crystal & space group & method & ΔE_f [eV atom⁻¹] \\
\hline
rhombohedral SrAl₂B₂O₇ & R32 & MACE-MPA-0 (machine-learned potential) & -3.01 \\